Simulation summary

monoclinic PtS6SnZr (Cm) by vdW-DF-C09 -> unit-cell volume (Z = 2) 370.8 Å³
rhombohedral La2O6SiZn (R-3) by r²SCAN -> unit-cell volume (hexagonal axes, Z = 3) 337.5 Å³
triclinic Cd6S3Se2Te (P1) by PBEsol -> unit-cell volume (12 atoms) 326.8 Å³
trigonal AgMg6Ni2 (P-3m1) by HSE12s -> unit-cell volume 156.6 Å³, number of atoms in the cell 9
cubic La2O6TiV (Fm-3m) by PET-OMat-S (machine-learned potential) -> unit-cell volume 499.7 Å³, number of formula units Z 4
orthorhombic CdGeZn (Cmcm) by HSE06 (remark: doubtful: it relaxed to a cell whose proportions differ from the given one's by over 8%) -> unit-cell volume (12 atoms) 254.2 Å³
Y2CS (R-3m) by HSE06 -> unit-cell volume (hexagonal axes) 227.0 Å³, number of atoms in the cell 12
tetragonal Au2GeS4Zn (I-42m) by PBEsol -> unit-cell volume (16 atoms) 331.6 Å³
Sc2GaS4 (Fd-3m) by r²SCAN -> unit-cell volume (56 atoms) 1148 Å³
hexagonal AsMnNa (P-62m) by r²SCAN -> unit-cell volume (Z = 3) 175.0 Å³
cubic IK3O (Pm-3m) by PBEsol -> unit-cell volume (5 atoms) 146.2 Å³
rhombohedral BaCu2Ni (R-3m) by r²SCAN -> unit-cell volume (hexagonal axes) 246.8 Å³, number of atoms in the cell 12
tetragonal FeMnP (P4/nmm) by PET-OMat-S (machine-learned potential) -> unit-cell volume 68.79 Å³, number of atoms in the cell 6
tetragonal BaO6SrZr2 (P4/mmm) by r²SCAN -> unit-cell volume 145.9 Å³, number of atoms in the cell 10
orthorhombic Ni3Pd3V2 (Fmmm) by r²SCAN -> unit-cell volume (Z = 4) 413.0 Å³, volume per atom 12.91 Å³
rhombohedral KN5Ti4 (R-3m) by r²SCAN -> unit-cell volume (hexagonal axes, Z = 3) 324.0 Å³
orthorhombic As2Ga2InP (Imm2) by HSE12 -> unit-cell volume 283.8 Å³, number of formula units Z 2
monoclinic Cd4N6NbTa (C2) by r²SCAN -> unit-cell volume 352.2 Å³, number of formula units Z 2
NaBC (P-6m2) by r²SCAN -> unit-cell volume 28.38 Å³, number of formula units Z 1
trigonal NiO6V2 (P-31m) by r²SCAN+U -> unit-cell volume 88.20 Å³, number of atoms in the cell 9
tetragonal Cu2Mg3Sn (P4/mmm) by r²SCAN+SOC -> unit-cell volume (Z = 1) 107.8 Å³
VNi5 (F-43m) by SevenNet-0 (machine-learned potential) -> unit-cell volume (Z = 4) 275.1 Å³
tetragonal Au2Ir (I4/mmm) by MS0 -> unit-cell volume 94.26 Å³, number of formula units Z 2
rhombohedral GeSi (R3m) by PBE -> unit-cell volume (hexagonal axes) 531.2 Å³, number of formula units Z 12